Calculated properties

Task: estimate the DFT-r2SCAN result for Ni₈Al₂P (space group Immm).
Answer: formation enthalpy -0.40 eV/atom

Q: What does DFT-r2SCAN give for AgRhS₂ (space group P2₁/m)?
A: The formation enthalpy is -0.47 eV/atom.